DFT results

Task: estimate the DFT-r2SCAN result for Al4AgY5 (#123).
Answer: stiffness coefficient c11 90.5 GPa, stiffness coefficient c12 50.6 GPa, stiffness coefficient c13 58.6 GPa, stiffness coefficient c33 88.2 GPa, stiffness coefficient c44 61.3 GPa and stiffness coefficient c66 61.0 GPa

Q: What does r2SCAN+rVV10 give for Mg6Sb5 (#167)?
A: The stiffness coefficient c11 is 52.7 GPa, the stiffness coefficient c12 is 42.0 GPa, the stiffness coefficient c13 is 34.2 GPa, the stiffness coefficient c33 is 75.7 GPa, the stiffness coefficient c44 is 9.2 GPa and the stiffness coefficient c14 is -6.3 GPa.